Calculations on FeCoNi [I4mm, tetragonal] with r2SCAN meta-GGA yield a total spin moment of 5.29 μB per formula unit.
Calculations on BaSr7Cr8O32 [P1, triclinic] with r2SCAN meta-GGA yield a magnetic moment per formula unit of 0.00 μB.
With r2SCAN+U+rVV10, we obtain for delta-manganese orthogermanate a total magnetic moment of 0.00 μB per formula unit.
Calculations on Mg2ZnN2 [P6_3/mmc, hexagonal] with r2SCAN meta-GGA yield a total spin moment of 0.00 μB per formula unit.
Calculations on FeCo4Pd3Pt2 [Pmmm, orthorhombic] with r2SCAN meta-GGA (remark: another spin order may be lower) yield a total spin moment per formula unit of 13.07 μB.
With HSEsol, we obtain for Ba2IrBiO6 [P-1, triclinic] (remark: other calculations of this phase find no net moment) a magnetic moment per formula unit of 2.0 μB.
With r2SCAN+U, we obtain for Sr3LaCuMn2O9 [Cm, monoclinic] (remark: the magnetic order is undecided) a magnetic moment of 7.50 μB per formula unit.
Calculations on AgCoSn2O6 [C222, orthorhombic] with r2SCAN meta-GGA yield a magnetic moment of 0.00 μB per formula unit.
Calculations on NiMnO2(OH)2 [P2_1, monoclinic] with r2SCAN+U yield a net moment of 0.00 μB/formula unit.
Calculations on Ba2SrRuO6 [I4/m, tetragonal] with DFT-LDA (remark: not the ground state) yield a net magnetic moment of 1.80 μB/formula unit.
Calculations on LiBiO2 [P2_1/c, monoclinic] with r2SCAN+rVV10 yield a total magnetic moment of 0.00 μB/formula unit.
With r2SCAN meta-GGA, we obtain for Hf4GaC2 [P6_3/mmc, hexagonal] a magnetic moment of 0.00 μB per formula unit.
With r2SCAN meta-GGA, we obtain for NaCoN [P42/mmc] a net moment per formula unit of 0.00 μB.
Calculations on Tb2Fe14Ga3C2 [C2/m, monoclinic] with r2SCAN meta-GGA (remark: 4f moments left out) yield a magnetic moment of 33.95 μB per formula unit.
With r2SCAN meta-GGA, we obtain for Ba2Fe2OSe2Cl2 [I4/mmm, tetragonal] (remark: another spin order may be lower) a total spin moment of 8.00 μB/formula unit.
With SCAN, we obtain for Au4MnTe4 [I-42m, tetragonal] (remark: another spin order may be lower) a net moment of 4.09 μB per formula unit.
With r2SCAN meta-GGA, we obtain for V2WPt5 [Pbam, orthorhombic] a total spin moment of 0.00 μB/formula unit.
Calculations on Pb2PtO4 [Pbam] with r2SCANh yield a total spin moment of 0.00 μB per formula unit.
With r2SCAN+rVV10, we obtain for LiMnAlF6 [P321] (remark: the magnetic order is undecided) a total spin moment of 1.67 μB per formula unit.
Calculations on Mn3Ge [I4/mmm] with r2SCAN meta-GGA yield a net moment of 1.19 μB per formula unit.
With DFT (PBEsol), we obtain for Fe5Ir [P4/mmm, tetragonal] a magnetic moment of 11.52 μB per formula unit.
With r2SCAN meta-GGA, we obtain for Zr2AlB6 [P6/mmm, hexagonal] a total spin moment of 0.00 μB/formula unit.
Calculations on FeAu12In3 [P4/mmm, tetragonal] with DFT (PBEsol) (remark: another spin order may be lower) yield a magnetic moment of 3.09 μB per formula unit.
Calculations on Mo2B4C [P63/mmc] with r2SCAN meta-GGA yield a net moment of 0.00 μB/formula unit.
With r2SCAN meta-GGA, we obtain for RbInBr2F2 [P4/mmm] a total spin moment of 0.00 μB/formula unit.
Calculations on MnAs [F-43m] with DFT (PBE) yield a net magnetic moment of 3.36 μB per formula unit.
With r2SCAN meta-GGA, we obtain for Lu8Y7AlO16(O2)8 [Cm, monoclinic] a total spin moment of 0.00 μB/formula unit.
Calculations on Ti2CrMnO8 [Cm, monoclinic] with DFT (PBEsol) (remark: another spin order may be lower) yield a net magnetic moment per formula unit of 5.00 μB.
Calculations on CuC2NH2I [P-1, triclinic] with r2SCAN+rVV10 yield a magnetic moment of 0.00 μB per formula unit.
Calculations on UIrAl [P-62m] with PBEsol+SOC (remark: other calculations of this phase find no net moment) yield a total spin moment of 1.26 μB per formula unit.
Calculations on ScNbTc4 [F-43m, cubic] with r2SCAN meta-GGA yield a total magnetic moment per formula unit of 0.00 μB.
Calculations on NaErS2 [I4_1/amd, tetragonal] with r2SCAN+rVV10 (remark: 4f moments left out) yield a magnetic moment of 0.00 μB/formula unit.